DFT results

With r2SCAN, we obtain for Ra₅SrO₆ (C2/m, no. 12) a conduction-band effective mass of 0.52 m0. With GAM, we obtain for MgGeIn₂Ga₂O₈ (Cm, no. 8) a conduction-band effective mass of 1.11 m0. With r2SCAN+U, we obtain for MgMn₅O₈ (I4̄m2, no. 119) a conduction-band effective mass of 1.40 m0. With r2SCAN+rVV10, we obtain for CeGaTe₂ (P2₁/m, no. 11) a conduction-band effective mass of 2.50 m0. Calculations on Au2O2(SO4) (Pc) with r2SCAN yield a conduction-band effective mass of 4.60 m0. Calculations on Ca₂TeSO₈ (P4̄m2, no. 115) with PBEsol yield a conduction-band effective mass of 2.46 m0. Calculations on CsVOBrCl₃ (P1, no. 1) with r2SCAN (remark: doubtful) yield a conduction-band effective mass of 3.04 m0. With BEEF-vdW, we obtain for Ag2SbAlSe4 (I-4) a conduction-band effective mass of 0.84 m0. Calculations on C₁₈H₁₄BrNO (P2₁, no. 4) with r2SCAN+rVV10 yield a conduction-band effective mass of 2.00 m0. With HSE06, we obtain for Ga₂BP₃ (Imm2, no. 44) a conduction-band effective mass of 0.33 m0. Calculations on Ag₂(NO₃)Br (Pnma, no. 62) with r2SCAN yield a conduction-band effective mass of 1.30 m0. With r2SCAN, we obtain for Li₃Ce₂TiSe₆ (C2/m, no. 12) a conduction-band effective mass of 4.20 m0.